CuAg8F6 in P-1, triclinic
functional: r2SCAN
plasma energy: 3.35 eV
√⟨v_F²⟩: 6.57 ×10⁵ m/s
ρ_0 × λ: 31.7 ×10⁻¹⁶ Ω m²
minimum plasma energy ħω_p: 1.79 eV
largest intraband plasma frequency: 4.02 eV
resistivity–mean free path product along the best axis: 23.7 ×10⁻¹⁶ Ω m²

SnCu3Pd6 in P2_1/m, monoclinic
functional: r2SCAN
plasma energy: 4.54 eV
√⟨v_F²⟩: 5.89 ×10⁵ m/s
ρ_0 × λ: 14.7 ×10⁻¹⁶ Ω m²
minimum plasma energy ħω_p: 4.19 eV
largest intraband plasma frequency: 4.95 eV
resistivity–mean free path product along the best axis: 12.4 ×10⁻¹⁶ Ω m²

MgZnBi in C2/m
functional: r2SCAN+rVV10
plasma energy: 3.25 eV
√⟨v_F²⟩: 7.11 ×10⁵ m/s
ρ_0 × λ: 35.8 ×10⁻¹⁶ Ω m²
minimum plasma energy ħω_p: 2.62 eV
largest intraband plasma frequency: 3.94 eV
resistivity–mean free path product along the best axis: 25.9 ×10⁻¹⁶ Ω m²

Ru3Ge7 in Im-3m, cubic
functional: r2SCAN
plasma energy: 3.09 eV
√⟨v_F²⟩: 3.86 ×10⁵ m/s
ρ_0 × λ: 22.0 ×10⁻¹⁶ Ω m²

In2Mg2LaSr2 in R-3m, rhombohedral
functional: r2SCAN
plasma energy: 2.37 eV
√⟨v_F²⟩: 4.40 ×10⁵ m/s
ρ_0 × λ: 40.9 ×10⁻¹⁶ Ω m²
minimum plasma energy ħω_p: 2.35 eV
largest intraband plasma frequency: 2.38 eV
resistivity–mean free path product along the best axis: 40.8 ×10⁻¹⁶ Ω m²

AlFeHf in Amm2, orthorhombic
functional: r2SCAN
plasma energy: 1.83 eV
√⟨v_F²⟩: 1.89 ×10⁵ m/s
ρ_0 × λ: 29.8 ×10⁻¹⁶ Ω m²
minimum plasma energy ħω_p: 1.18 eV
largest intraband plasma frequency: 2.33 eV
resistivity–mean free path product along the best axis: 19.6 ×10⁻¹⁶ Ω m²

NiLaGe2 in Cmmm, orthorhombic
functional: r2SCAN
plasma energy: 3.83 eV
√⟨v_F²⟩: 4.87 ×10⁵ m/s
ρ_0 × λ: 17.3 ×10⁻¹⁶ Ω m²
minimum plasma energy ħω_p: 2.17 eV
largest intraband plasma frequency: 4.77 eV
resistivity–mean free path product along the best axis: 11.4 ×10⁻¹⁶ Ω m²

PtAg2Zn3 in Cmmm
functional: r2SCAN
plasma energy: 7.44 eV
√⟨v_F²⟩: 10.6 ×10⁵ m/s
ρ_0 × λ: 9.72 ×10⁻¹⁶ Ω m²
minimum plasma energy ħω_p: 7.13 eV
largest intraband plasma frequency: 7.62 eV
resistivity–mean free path product along the best axis: 9.28 ×10⁻¹⁶ Ω m²

Bi2ZnPt7P2 in I4/mmm, tetragonal
functional: r2SCAN
plasma energy: 4.32 eV
√⟨v_F²⟩: 4.96 ×10⁵ m/s
ρ_0 × λ: 15.2 ×10⁻¹⁶ Ω m²
minimum plasma energy ħω_p: 3.16 eV
largest intraband plasma frequency: 4.79 eV
resistivity–mean free path product along the best axis: 12.7 ×10⁻¹⁶ Ω m²

NiAsSe in Pca2_1, orthorhombic
functional: r2SCAN
plasma energy: 3.83 eV
√⟨v_F²⟩: 4.24 ×10⁵ m/s
ρ_0 × λ: 15.0 ×10⁻¹⁶ Ω m²
minimum plasma energy ħω_p: 3.66 eV
largest intraband plasma frequency: 3.99 eV
resistivity–mean free path product along the best axis: 13.8 ×10⁻¹⁶ Ω m²

CuRh2Ge in P4/mmm, tetragonal
functional: r2SCAN
plasma energy: 3.70 eV
√⟨v_F²⟩: 3.55 ×10⁵ m/s
ρ_0 × λ: 14.4 ×10⁻¹⁶ Ω m²
minimum plasma energy ħω_p: 3.42 eV
largest intraband plasma frequency: 4.21 eV
resistivity–mean free path product along the best axis: 11.2 ×10⁻¹⁶ Ω m²

Co4Hf3Ge2Si2 in Immm, orthorhombic
functional: r2SCAN
plasma energy: 2.15 eV
√⟨v_F²⟩: 2.58 ×10⁵ m/s
ρ_0 × λ: 29.9 ×10⁻¹⁶ Ω m²
minimum plasma energy ħω_p: 1.37 eV
largest intraband plasma frequency: 2.79 eV
resistivity–mean free path product along the best axis: 19.4 ×10⁻¹⁶ Ω m²

Ca3Ni8Pt in R-3m
functional: r2SCAN
plasma energy: 3.09 eV
√⟨v_F²⟩: 2.91 ×10⁵ m/s
ρ_0 × λ: 16.9 ×10⁻¹⁶ Ω m²
minimum plasma energy ħω_p: 2.76 eV
largest intraband plasma frequency: 3.24 eV
resistivity–mean free path product along the best axis: 15.1 ×10⁻¹⁶ Ω m²

TaGa5La3O14 in P321, trigonal
functional: r2SCAN
plasma energy: 1.24 eV
√⟨v_F²⟩: 2.34 ×10⁵ m/s
ρ_0 × λ: 101 ×10⁻¹⁶ Ω m²
minimum plasma energy ħω_p: 0.22 eV
largest intraband plasma frequency: 2.13 eV
resistivity–mean free path product along the best axis: 35.3 ×10⁻¹⁶ Ω m²

Rh2SbTe in P-6m2, hexagonal
functional: r2SCAN
plasma energy: 5.20 eV
√⟨v_F²⟩: 6.27 ×10⁵ m/s
ρ_0 × λ: 11.7 ×10⁻¹⁶ Ω m²
minimum plasma energy ħω_p: 5.03 eV
largest intraband plasma frequency: 5.53 eV
resistivity–mean free path product along the best axis: 10.9 ×10⁻¹⁶ Ω m²

In3Ag3Zr2 in Pmmm, orthorhombic
functional: r2SCAN
plasma energy: 3.59 eV
√⟨v_F²⟩: 4.15 ×10⁵ m/s
ρ_0 × λ: 17.2 ×10⁻¹⁶ Ω m²
minimum plasma energy ħω_p: 3.29 eV
largest intraband plasma frequency: 3.87 eV
resistivity–mean free path product along the best axis: 15.5 ×10⁻¹⁶ Ω m²

inverse Heusler NiMn2Ge
functional: r2SCAN
plasma energy: 3.56 eV
√⟨v_F²⟩: 3.46 ×10⁵ m/s
ρ_0 × λ: 14.5 ×10⁻¹⁶ Ω m²
transport spin polarization: -7 %

Sb2Se in P2_1/m, monoclinic
functional: r2SCAN+rVV10
plasma energy: 0.72 eV
√⟨v_F²⟩: 3.72 ×10⁵ m/s
ρ_0 × λ: 388 ×10⁻¹⁶ Ω m²
minimum plasma energy ħω_p: 0.66 eV
largest intraband plasma frequency: 0.80 eV
resistivity–mean free path product along the best axis: 310 ×10⁻¹⁶ Ω m²

NiCo3N in Pm-3m, cubic
functional: r2SCAN
plasma energy: 3.48 eV
√⟨v_F²⟩: 2.17 ×10⁵ m/s
ρ_0 × λ: 10.2 ×10⁻¹⁶ Ω m²
transport spin polarization: -12 %

Cu7Pd5 in C2/m, monoclinic
functional: r2SCAN
plasma energy: 5.68 eV
√⟨v_F²⟩: 6.95 ×10⁵ m/s
ρ_0 × λ: 11.2 ×10⁻¹⁶ Ω m²
minimum plasma energy ħω_p: 5.34 eV
largest intraband plasma frequency: 6.02 eV
resistivity–mean free path product along the best axis: 10.1 ×10⁻¹⁶ Ω m²

RuNb2Si2 in C2/m, monoclinic
functional: r2SCAN
plasma energy: 2.56 eV
√⟨v_F²⟩: 3.21 ×10⁵ m/s
ρ_0 × λ: 25.6 ×10⁻¹⁶ Ω m²
minimum plasma energy ħω_p: 2.47 eV
largest intraband plasma frequency: 2.71 eV
resistivity–mean free path product along the best axis: 22.6 ×10⁻¹⁶ Ω m²

LaZnGe in P63/mmc
functional: r2SCAN
plasma energy: 1.97 eV
√⟨v_F²⟩: 3.23 ×10⁵ m/s
ρ_0 × λ: 44.6 ×10⁻¹⁶ Ω m²
minimum plasma energy ħω_p: 1.51 eV
largest intraband plasma frequency: 2.16 eV
resistivity–mean free path product along the best axis: 35.7 ×10⁻¹⁶ Ω m²

La3Li4Ge4 in Immm, orthorhombic
functional: r2SCAN
plasma energy: 2.45 eV
√⟨v_F²⟩: 4.12 ×10⁵ m/s
ρ_0 × λ: 35.7 ×10⁻¹⁶ Ω m²
minimum plasma energy ħω_p: 1.79 eV
largest intraband plasma frequency: 3.07 eV
resistivity–mean free path product along the best axis: 23.2 ×10⁻¹⁶ Ω m²

Ag4Mg6Y in P-6m2, hexagonal
functional: r2SCAN
plasma energy: 5.33 eV
√⟨v_F²⟩: 6.90 ×10⁵ m/s
ρ_0 × λ: 13.2 ×10⁻¹⁶ Ω m²
minimum plasma energy ħω_p: 4.69 eV
largest intraband plasma frequency: 6.43 eV
resistivity–mean free path product along the best axis: 9.47 ×10⁻¹⁶ Ω m²

Bi3Se2S2 in C2/m, monoclinic
functional: r2SCAN+rVV10
plasma energy: 3.04 eV
√⟨v_F²⟩: 5.22 ×10⁵ m/s
ρ_0 × λ: 30.6 ×10⁻¹⁶ Ω m²
minimum plasma energy ħω_p: 1.47 eV
largest intraband plasma frequency: 4.46 eV
resistivity–mean free path product along the best axis: 15.9 ×10⁻¹⁶ Ω m²

InZn3Sr3 in Cmcm, orthorhombic
functional: r2SCAN
plasma energy: 2.71 eV
√⟨v_F²⟩: 4.27 ×10⁵ m/s
ρ_0 × λ: 30.7 ×10⁻¹⁶ Ω m²
minimum plasma energy ħω_p: 1.82 eV
largest intraband plasma frequency: 3.22 eV
resistivity–mean free path product along the best axis: 21.8 ×10⁻¹⁶ Ω m²

AlIn2Ag8 in C2/m, monoclinic
functional: r2SCAN
plasma energy: 6.28 eV
√⟨v_F²⟩: 10.4 ×10⁵ m/s
ρ_0 × λ: 13.7 ×10⁻¹⁶ Ω m²
minimum plasma energy ħω_p: 5.52 eV
largest intraband plasma frequency: 7.34 eV
resistivity–mean free path product along the best axis: 10.7 ×10⁻¹⁶ Ω m²

Sn3Pt2NiY3 in P-62m, hexagonal
functional: r2SCAN
plasma energy: 3.04 eV
√⟨v_F²⟩: 5.13 ×10⁵ m/s
ρ_0 × λ: 28.0 ×10⁻¹⁶ Ω m²
minimum plasma energy ħω_p: 2.47 eV
largest intraband plasma frequency: 3.94 eV
resistivity–mean free path product along the best axis: 17.0 ×10⁻¹⁶ Ω m²

Ga2Nb4CN in P-3m1, trigonal
functional: r2SCAN
plasma energy: 3.52 eV
√⟨v_F²⟩: 4.58 ×10⁵ m/s
ρ_0 × λ: 20.3 ×10⁻¹⁶ Ω m²
minimum plasma energy ħω_p: 1.52 eV
largest intraband plasma frequency: 4.17 eV
resistivity–mean free path product along the best axis: 14.7 ×10⁻¹⁶ Ω m²

SnTiFe2 in P4/mmm, tetragonal
functional: r2SCAN
plasma energy: 4.33 eV
√⟨v_F²⟩: 4.53 ×10⁵ m/s
ρ_0 × λ: 13.3 ×10⁻¹⁶ Ω m²
minimum plasma energy ħω_p: 3.64 eV
largest intraband plasma frequency: 5.46 eV
resistivity–mean free path product along the best axis: 9.93 ×10⁻¹⁶ Ω m²

SnMg23Ce6 in Fm-3m, cubic
functional: r2SCAN
plasma energy: 1.85 eV
√⟨v_F²⟩: 2.14 ×10⁵ m/s
ρ_0 × λ: 34.3 ×10⁻¹⁶ Ω m²
transport spin polarization: 4 %

Nb3CrS6 in P6_322, hexagonal
functional: r2SCAN
plasma energy: 1.01 eV
√⟨v_F²⟩: 2.33 ×10⁵ m/s
ρ_0 × λ: 126 ×10⁻¹⁶ Ω m²
minimum plasma energy ħω_p: 0.90 eV
largest intraband plasma frequency: 1.20 eV
resistivity–mean free path product along the best axis: 92.3 ×10⁻¹⁶ Ω m²